First-principles data

[r2SCAN] BaAuGe2 (space group Cmcm): absorption cross section per unit volume of a small sphere in water from 400 to 700 nm = 19 μm²/μm³, absorption cross section per unit volume of a small sphere in water from 700 to 1350 nm = 7.5 μm²/μm³
[r2SCAN] SrPtGa2Si (space group Imm2): absorption cross section per unit volume of a small sphere in water from 400 to 700 nm = 14 μm²/μm³, absorption cross section per unit volume of a small sphere in water from 700 to 1350 nm = 6.7 μm²/μm³